Compound, Symmetry, Case, Theory, (0/−) charge transition level above the VBM [eV], (0/−) charge transition level below the CBM [eV]
Ag2BeSnS4, I-4, N on S's site, r2SCAN with HSE06 band edges, 0.76, 1.32